DFT results

Compound, Symmetry, Case, Functional, Result
HfSe, P-6m2, -, r2SCAN, hafnium 5d occupation number per atom 3.2; band center ε_5d − EF of occupied Hf states -3.49 eV; selenium 4p occupation number per atom 4.4; band center ε_4p − EF of occupied Se states -5.67 eV
Fr2NaAmCl6, Fm-3m, -, HSE06, calculated energy band gap 3.01 eV
Gd4Zr3O12, P-1, at 600 K, r2SCAN, a-axis phonon thermal conductivity κph 3.2 W/mK; lattice thermal conductivity along the b axis 3.5 W/mK; lattice thermal conductivity κl in the c direction 2.8 W/mK
Ti5VCo4, P4/mmm, -, r2SCAN, bulk modulus 146 GPa